scandium aluminate (R-3), electrons as charge carriers
functional: r²SCAN + spin-orbit coupling
S (300 K, doping 1e+18 cm⁻³): -781 μV K⁻¹
S (300 K, doping 1e+19 cm⁻³): -583 μV K⁻¹
S (300 K, doping 1e+20 cm⁻³): -385 μV K⁻¹
S (300 K, doping 1e+21 cm⁻³): -190 μV K⁻¹

AgScSnS4 (Imma), holes
functional: HSE06 + spin-orbit coupling
S (300 K, doping 1e+18 cm⁻³): 547 μV K⁻¹
S (300 K, doping 1e+19 cm⁻³): 350 μV K⁻¹
S (300 K, doping 1e+20 cm⁻³): 171 μV K⁻¹
S (300 K, doping 1e+21 cm⁻³): 70 μV K⁻¹

AgZn2BO4 (I-42m), hole carriers
functional: r²SCAN + spin-orbit coupling
remark: The undoped crystal's own electrons and holes change the coefficient by 10 μV/K or more up to 10¹⁹ per cm³ at 900 K, and the second set's often at heavier doping and lower temperature too. Those values hang on the gap, and on giving electrons and holes the same relaxation time. r2SCAN usually makes a gap too narrow. HSE06 gives these bands a gap of 2.09 eV
S (300 K, doping 1e+18 cm⁻³): 685 μV K⁻¹
S (300 K, doping 1e+19 cm⁻³): 488 μV K⁻¹
S (300 K, doping 1e+20 cm⁻³): 295 μV K⁻¹
S (300 K, doping 1e+21 cm⁻³): 129 μV K⁻¹

KNaSe (Pnma), hole carriers
functional: HSE06 + spin-orbit coupling
S (300 K, doping 1e+18 cm⁻³): 591 μV K⁻¹
S (300 K, doping 1e+19 cm⁻³): 395 μV K⁻¹
S (300 K, doping 1e+20 cm⁻³): 216 μV K⁻¹
S (300 K, doping 1e+21 cm⁻³): 76 μV K⁻¹

2H-copper gallium oxide (P6_3/mmc), hole carriers
functional: r²SCAN + spin-orbit coupling
remark: The undoped crystal's own electrons and holes change the coefficient by 10 μV/K or more up to 10¹⁸ per cm³ at 900 K, and the second set's often at heavier doping and lower temperature too. Those values hang on the gap, and on giving electrons and holes the same relaxation time. r2SCAN usually makes a gap too narrow. HSE06 gives these bands a gap of 2.44 eV
S (300 K, doping 1e+18 cm⁻³): 844 μV K⁻¹
S (300 K, doping 1e+19 cm⁻³): 646 μV K⁻¹
S (300 K, doping 1e+20 cm⁻³): 447 μV K⁻¹
S (300 K, doping 1e+21 cm⁻³): 245 μV K⁻¹

Cu2ZrTeSe2 (C2/m), hole carriers
functional: HSE06 + spin-orbit coupling
S (300 K, doping 1e+18 cm⁻³): 411 μV K⁻¹
S (300 K, doping 1e+19 cm⁻³): 221 μV K⁻¹
S (300 K, doping 1e+20 cm⁻³): 63 μV K⁻¹

ZnPdF6 (R-3), electrons as charge carriers
functional: r²SCAN + spin-orbit coupling
S (300 K, doping 1e+18 cm⁻³): -763 μV K⁻¹
S (300 K, doping 1e+19 cm⁻³): -565 μV K⁻¹
S (300 K, doping 1e+20 cm⁻³): -367 μV K⁻¹
S (300 K, doping 1e+21 cm⁻³): -175 μV K⁻¹

TlIn3S5 (C2/m), electrons as charge carriers
functional: HSE06 + spin-orbit coupling
S (300 K, doping 1e+18 cm⁻³): -490 μV K⁻¹
S (300 K, doping 1e+19 cm⁻³): -298 μV K⁻¹
S (300 K, doping 1e+20 cm⁻³): -142 μV K⁻¹
S (300 K, doping 1e+21 cm⁻³): -53 μV K⁻¹